Calculated properties

[r²SCAN+U] Ca₃CeO₁₂Ti₄ [Pm, No. 6]: mean Bader charge (Ca) = 1.61 e, mean Bader charge (Ce) = 2.14 e, mean Bader charge (Ti) = 2.30 e, mean Bader charge (O) = -1.35 e
[r²SCAN+rVV10] La3RhBi [Cmcm]: mean Bader charge (La) = 1.16 e, mean Bader charge (Rh) = -1.85 e, mean Bader charge (Bi) = -1.62 e
[r²SCAN] Cu₄Zn₂Zr₃ [P3̄m1, No. 164]: mean Bader charge (Zr) = 1.34 e, mean Bader charge (Cu) = -0.83 e, mean Bader charge (Zn) = -0.34 e
[r²SCAN] Cr₂GeN [R3̄m, No. 166]: mean Bader charge (Cr) = 1.14 e, mean Bader charge (Ge) = -0.65 e, mean Bader charge (N) = -1.62 e
[r²SCAN] AgIn₂Ti [P4/mmm, No. 123]: mean Bader charge (Ti) = 0.85 e, mean Bader charge (Ag) = -0.26 e, mean Bader charge (In) = -0.29 e
[r²SCAN+U+rVV10] AmBr₆Cu [C2/m, No. 12]: mean Bader charge (Cu) = 0.83 e, mean Bader charge (Am) = 1.92 e, mean Bader charge (Br) = -0.46 e
[r²SCAN] RuY₅Zn₄ [P4/mmm, No. 123]: mean Bader charge (Y) = 1.49 e, mean Bader charge (Ru) = -1.89 e, mean Bader charge (Zn) = -1.40 e
[r²SCAN] Ca₂P₃Pa [C2/m, No. 12]: mean Bader charge (Ca) = 1.46 e, mean Bader charge (Pa) = 2.03 e, mean Bader charge (P) = -1.65 e